compound	symmetry	theory	result
trigonal TbPuPBr2	P3m1, no. 156	r2SCAN+rVV10	density of states at the Fermi level 0.33 per eV per atom
cubic YScIrCu	F-43m, no. 216	r2SCAN	stiffness coefficient c11 165 GPa; stiffness coefficient c12 95.2 GPa; stiffness coefficient c44 39.9 GPa